Ag3V2F14 (P3) by r2SCAN+U => density 3.81 g/cm3, energy relative to competing phases 63 meV/atom
Cu3Mg2GaO8 (R-3m) by DFT-r2SCAN => mean atomic volume 10.2 Å³ per atom
BaAtI (P4/nmm) by r2SCAN+rVV10 => density 5.89 g/cm3, energy relative to competing phases 38 meV/atom
KSn4P3O12 (#219) by r2SCAN+rVV10 => ΔE_f -2.12 eV atom⁻¹
Mn3GeTe4 (R-3m) by r2SCAN+rVV10 => density 6.29 g/cm3, energy relative to competing phases 30 meV/atom, cohesive energy (E_coh) 3.46 eV atom⁻¹
lithium magnesium gallium hydride (LiMgGaH6) (#5) by DFT-PBEsol => density 1.95 g/cm3
potassium sodium plutonium fluoride (K2NaPuF6) (#225) by DFT-HSE06 => calculated band-gap energy 3.25 eV
gadolinium magnesium antimonide (Gd6MgSb2) (#189) by DFT-PBE => mean atomic volume 30.1 Å³ per atom
NbBr3Cl (Cc), no spin by r2SCAN+D4 => mean atomic volume 28.0 Å³ per atom
nickel hydride (Ni4H) (#221), double counting: fixed, kelvin: 600 by PBEsol+DMFT at 600 K with a fixed double counting, paramagnetic => E_g (DMFT, paramagnetic) 0.0 eV, ratio of the DMFT effective mass to the band mass 2.0, DMFT electronic specific heat coefficient per formula unit 55.6 mJ/(mol K²), maximum single-axis long-lived local moment of the paramagnetic phase from DMFT 0.3 μ_B, largest unscreened (instantaneous) local moment along one axis within DMFT 1.05 μ_B
PdCu2 (I4/mmm) by DFT-r2SCAN => net spin moment 0.00 Bohr magnetons per atom
InCuSi2As4 (#82) by r2SCAN+rVV10 => density 5.04 g/cm3, energy relative to competing phases -6 meV/atom, cohesive energy (E_coh) 3.76 eV atom⁻¹
calcium lead hydride (Ca3PbH4) (#123) by DFT-r2SCAN => density 4.00 g/cm3, cohesive energy (E_coh) 2.98 eV atom⁻¹, density of states at the Fermi level 0.07 per eV per atom
ThSe2 (Fm-3m) by r2SCAN+rVV10 => density 7.68 g/cm3, energy relative to competing phases 34 meV/atom, cohesive energy (E_coh) 5.95 eV atom⁻¹; vs experimental value: ThSe2 (PbCl2 type, Pnma): density 8.5 g/cm³ (X-ray density, X-ray diffraction)
PdCs2I4Br2 (#44) by r2SCAN+rVV10 => electron band mass 0.19 m_0
barium lead sulfide (BaPbS2) (#123) by r2SCAN+rVV10 => net spin moment 0.00 Bohr magnetons per atom